DFT results

K2NaInBr4 (P2/m, no. 10), Pb_Na defect, substitution level 1/4 by r2SCAN+rVV10 => net μ_spin per cell 1 μ_B, largest local spin magnetic moment μ_spin 0.395 μ_B
RuAl2 (I4/mmm), Pb substituting for Ru, 11.1% Pb by GGA-PBEsol (remark: doubtful) => net μ_spin per cell 0.462 μ_B, largest local spin magnetic moment μ_spin 0.090 μ_B
SrMnTeO6 (P312, no. 149), Kr_i× defect, supercell of 27 atoms by GGA-PBEsol => net μ_spin per cell 9 μ_B, largest local spin magnetic moment μ_spin 2.514 μ_B
Ga3AlP3Sb (P3m1, no. 156), Zn_Al defect (next to 3 P and 1 Sb), substitution level 1/6 by GGA-PBEsol (remark: doubtful) => net μ_spin per cell 0.242 μ_B, largest local spin magnetic moment μ_spin 0.030 μ_B